DFT results

Ba4BiTeSBr (I-4m2) by DFT-HSE06 → volume of the conventional unit cell (Z = 2) 651.2 Å³, volume per atom 40.70 Å³
LiScCl4 (P2/m) by r2SCAN+D3(BJ) → volume of the conventional unit cell (Z = 1) 134.9 Å³
NbCr intermetallic (Pm-3m) by rVV10 → volume of the conventional unit cell (Z = 1) 30.25 Å³
PbCdSe2 (R3m) by DFT-PBEsol → volume of the conventional unit cell (hexagonal axes, 12 atoms) 394.8 Å³